According to PET-OMAD-S (machine-learned potential), Ga4NP3 [P-4m2, tetragonal] has a unit cell volume of 140.6 Å³ and a number of formula units Z of 1.
According to DFT-r2SCAN, BiGe2Mg3Pt3 [I-4m2, tetragonal] has a unit cell volume of 355.7 Å³, a number of atoms in the cell of 18 and a volume per atom of 19.76 Å³.
At the r²SCAN+D3(BJ) level, HfS2SnTe2 [P-3m1, trigonal] shows a unit cell volume (Z = 1) of 158.0 Å³.
At the DFT-r2SCAN level, Hf3N6Sc2 [C2/m, monoclinic] shows a unit cell volume (22 atoms) of 274.6 Å³ and a volume per atom of 12.48 Å³.
At the DFT-PBEsol level, InN4Sc3 [Cmmm, orthorhombic] shows a unit cell volume of 184.1 Å³ and a number of formula units Z of 2.
According to r²SCAN+SOC, Pt2Ag [P-3m1] has a unit cell volume of 47.27 Å³, a number of atoms in the cell of 3 and a volume per atom of 15.76 Å³.
According to PW91, AlTl3 [P-6m2, hexagonal] has a unit cell volume (4 atoms) of 113.2 Å³.
At the DFT-r2SCAN level, Ag2In3IrY3 [P-62m, hexagonal] shows a unit cell volume (Z = 1) of 203.8 Å³.
At the DFT-HSE06 level, Ge3Si5 [R3m, rhombohedral] shows a unit cell volume (hexagonal axes) of 505.3 Å³, a number of formula units Z of 3 and a volume per atom of 21.05 Å³.
According to DFT-PBEsol, Co2HfZn2Zr [Pm, monoclinic] has a unit cell volume of 88.18 Å³ and a number of formula units Z of 1.
According to PET-MAD-S 1.6+D3(BJ) (machine-learned potential), CsFrH2Pt [I4mm, tetragonal] has a unit cell volume (10 atoms) of 265.7 Å³ and a volume per atom of 26.57 Å³.
According to r²SCAN+D4, BiRhS [P213] has a unit cell volume (Z = 4) of 233.6 Å³ and a volume per atom of 19.47 Å³.
At the DFT-HSE06 level, Zn5Zr [Cmmm, orthorhombic] shows a unit cell volume of 194.1 Å³ and a number of atoms in the cell of 12.
At the DFT (LDA) level, LiNaNbO6Ta [R3, rhombohedral] shows a unit cell volume (hexagonal axes) of 329.4 Å³ and a number of formula units Z of 3.
According to OFR2, HfNTa2 [P4/nmm, tetragonal] has a unit cell volume (8 atoms) of 119.1 Å³.
According to DFT-r2SCAN, La2Ni2Se [Cmmm, orthorhombic] has a unit cell volume of 218.5 Å³ and a number of formula units Z of 2.
At the rigid-ion Morse (force field) level, Zn2SnSiO6 [R3] shows a unit cell volume (hexagonal axes) of 303.8 Å³ and a number of formula units Z of 3.
According to SevenNet-l3i5+D3(BJ) (machine-learned potential), In6SSe2Te3 [Cm, monoclinic] has a unit cell volume of 699.6 Å³ and a number of atoms in the cell of 24.
According to DFT-r2SCAN, Dy3CdO2(BH4)2Br4F [P3] has a unit cell volume of 317.5 Å³ and a number of atoms in the cell of 21.
According to r²SCAN+rVV10, CoLaN3 [C2/m, monoclinic] has a unit cell volume of 309.9 Å³, a number of atoms in the cell of 20 and a volume per atom of 15.50 Å³.
At the r²SCAN+rVV10 level, InReO4 [I41/a] shows a unit cell volume of 401.0 Å³, a number of atoms in the cell of 24 and a volume per atom of 16.71 Å³.
According to DFT-PBE, ordered In0.5Al0.5N [R3m, rhombohedral] has a unit cell volume (hexagonal axes, 12 atoms) of 159.1 Å³ and a volume per atom of 13.26 Å³.
According to r²SCAN+rVV10, SSe5Sn3 [P3m1, trigonal] has a unit cell volume of 232.6 Å³ and a number of formula units Z of 1.
According to DFT-r2SCAN, AsHf6Sn2 [P-62m, hexagonal] has a unit cell volume (9 atoms) of 188.6 Å³.